DFT results

According to r²SCAN + SOC, CuS<sub>3</sub>Sb (space group R-3, #148) (remark: The undoped crystal's own electrons and holes change the coefficient by 10 μV/K or more up to 10¹⁸ per cm³ at 300 K, up to 10¹⁹ at 600 K and up to 10²⁰ at 900 K, and the second set's often at heavier doping and lower temperature too. Those values, of which some even have their sign reversed, hang on the gap, and on giving electrons and holes the same relaxation time. r2SCAN usually makes a gap too narrow. HSE06 gives these bands a gap of 0.86 eV) has a undoped Seebeck coefficient (300 K) of -326 μV/K, a undoped Seebeck coefficient (600 K) of -132 μV/K and a undoped Seebeck coefficient (900 K) of -57 μV/K. According to HSE06 + SOC, CuGeSc (space group P-62m, #189) has a undoped Seebeck coefficient (300 K) of -15 μV/K, a undoped Seebeck coefficient (600 K) of -20 μV/K and a undoped Seebeck coefficient (900 K) of -15 μV/K. According to HSE06 + SOC, AsGa<sub>3</sub>Se<sub>2</sub>Te (space group Cm, #8) has a undoped Seebeck coefficient (best conducting, 600 K) of -171 μV/K, a undoped Seebeck coefficient (best conducting, 900 K) of -140 μV/K, a undoped Seebeck coefficient (second, 600 K) of -565 μV/K, a undoped Seebeck coefficient (second, 900 K) of -408 μV/K, a undoped Seebeck coefficient (third, 600 K) of -696 μV/K and a undoped Seebeck coefficient (third, 900 K) of -485 μV/K. At the HSE06 + SOC level, rock-salt NY (space group Fm-3m, #225) shows a undoped Seebeck coefficient (600 K) of -382 μV/K and a undoped Seebeck coefficient (900 K) of -255 μV/K. At the HSE06 + SOC level, AgS<sub>4</sub>ScSn (space group Imma, #74) shows a undoped Seebeck coefficient (600 K) of -403 μV/K and a undoped Seebeck coefficient (900 K) of -275 μV/K. According to HSE06 + SOC, Ag<sub>2</sub>BaGeS<sub>3</sub>Se (space group Cm, #8) has a undoped Seebeck coefficient (900 K) of -349 μV/K. According to HSE06 + SOC, Ge<sub>3</sub>LiSr<sub>2</sub> (space group Fmmm, #69) has a undoped Seebeck coefficient (300 K) of -4 μV/K, a undoped Seebeck coefficient (600 K) of -13 μV/K and a undoped Seebeck coefficient (900 K) of -22 μV/K. According to r²SCAN + SOC, Bi<sub>3</sub>InSe<sub>6</sub> (space group R3m, #160) (remark: The undoped crystal's own electrons and holes change the coefficient by 10 μV/K or more up to 10¹⁸ per cm³ at 300 K, up to 10¹⁹ at 600 K and up to 10²⁰ at 900 K, and the second set's often at heavier doping and lower temperature too. Those values, of which some even have their sign reversed, hang on the gap, and on giving electrons and holes the same relaxation time. r2SCAN usually makes a gap too narrow. HSE06 gives these bands a gap of 0.29 eV) has a undoped Seebeck coefficient (a, 300 K) of -188 μV/K, a undoped Seebeck coefficient (a, 600 K) of -150 μV/K and a undoped Seebeck coefficient (a, 900 K) of -128 μV/K.